compound & symmetry & method & result \\
\hline
Au$_2$IrMg$_8$ & C2/m & DFT-r2SCAN & cell volume 416.2 Å³; number of atoms in the cell 22; volume per atom 18.92 Å³ \\
Sr2Fe2O5 & I4/mmm & r2SCAN+U & conventional cell volume 241.6 Å³; number of atoms in the cell 18 \\
Ba2Sn3Bi2 & C2/m & r2SCAN+rVV10 & unit-cell volume (14 atoms) 484.1 Å³ \\
B4 magnesium oxide & - & r2SCAN-L & unit cell volume 46.80 Å³; number of formula units Z 2 \\
TaMoFe4 & F-43m & DFT-r2SCAN & cell volume V 317.3 Å³; number of atoms in the cell 24 \\
CrHf$_{16}$O$_{48}$Zn$_{15}$ & P1 & DFT-r2SCAN & unit cell volume 940.8 Å³; number of atoms in the cell 80 \\
CuMg$_2$N$_2$ & I4/mmm & r2SCAN+rVV10 & cell volume (10 atoms) 112.5 Å³ \\
Al$_4$CoNi$_2$ & C2/m & DFT-r2SCAN & unit cell volume (14 atoms) 179.0 Å³ \\
Pb2SSe & P4/mmm & DFT-PBE & volume of the unit cell (4 atoms) 114.5 Å³ \\
P2SSe2 & R-3m & rVV10 & conventional cell volume (hexagonal axes, Z = 3) 313.6 Å³ \\
zincblende magnesium sulfide & - & SOGGA11 & cell volume V 188.5 Å³; number of formula units Z 4 \\
InLa$_7$Ni$_8$O$_{32}$ & P1 & r2SCAN+U & volume of the conventional unit cell (Z = 1) 610.6 Å³; volume per atom 12.72 Å³ \\
cubic cadmium sulfide & F$\bar{4}$3m & TPSS & unit cell volume 209.3 Å³; number of atoms in the cell 8; volume per atom 26.17 Å³ \\
Ba$_4$CrHfMo$_2$O$_{12}$ & R$\bar{3}$m & DFT-r2SCAN & conventional cell volume (hexagonal axes, Z = 3) 801.0 Å³ \\
ordered PbHf$_{0.5}$Ti$_{0.5}$O$_3$ & Pmm2 & vdW-DF & volume of the unit cell 144.1 Å³; number of atoms in the cell 10 \\
CeHg$_2$I$_8$Rb & P$\bar{1}$ & r2SCAN+U & volume of the conventional unit cell 589.9 Å³; number of formula units Z 1 \\
GeSc2Se2Te2 & Imm2 & PET-OMAD-S (machine-learned potential) & cell volume (Z = 2) 356.0 Å³; volume per atom 25.43 Å³ \\
Ni2In-type GeMnNi & - & optB86b-vdW & unit cell volume (6 atoms) 74.42 Å³ \\
B2 YZn & Pm-3m & r2SCAN+rVV10 & cell volume V (2 atoms) 44.78 Å³ \\
Sc5SbTe4 & Immm & DFT-PBEsol & unit-cell volume (20 atoms) 488.8 Å³ \\
Cl$_2$HNa & Pnnm & DFT-r2SCAN & cell volume V (Z = 2) 163.8 Å³; volume per atom 20.48 Å³ \\
Ti2Nb2CN & P3m1 & DFT-r2SCAN & cell volume (Z = 1) 80.02 Å³; volume per atom 13.34 Å³ \\
AlCuI$_4$ & C2/m & PBE+D3(BJ) & unit cell volume (Z = 2) 366.6 Å³; volume per atom 30.55 Å³ \\
Ga$_{11}$La$_5$Ni$_6$ & Cmmm & DFT-PBE & unit cell volume (Z = 2) 819.3 Å³ \\
C2H5F6N2Sb & P21/c & rVV10 & unit cell volume 710.0 Å³; number of atoms in the cell 64; volume per atom 11.09 Å³ \\
CaCu$_2$Sn & P4/mmm & vdW-DF3-opt2 & unit cell volume (4 atoms) 75.75 Å³ \\
SeTe & Cmcm & r2SCAN+rVV10 & cell volume V (Z = 4) 214.5 Å³ \\
Cu$_2$MgS$_4$Si & I$\bar{4}$2m & r2SCAN+rVV10 & unit-cell volume (Z = 2) 293.6 Å³ \\
BaCu$_2$O$_4$ & P4/mnc & r2SCAN+U & unit cell volume 220.5 Å³; number of atoms in the cell 14 \\
CuAl4InO8 & R3m & SevenNet-0 (machine-learned potential) & unit cell volume (hexagonal axes) 435.2 Å³; number of atoms in the cell 42 \\
lead zirconate & Amm2 & CHGNet 0.3.0+D3(BJ) (machine-learned potential) & cell volume V (10 atoms) 149.7 Å³; volume per atom 14.97 Å³ \\
CsGaHf$_2$O$_6$ & Cmcm & r2SCANh & cell volume V (40 atoms) 655.2 Å³; volume per atom 16.38 Å³ \\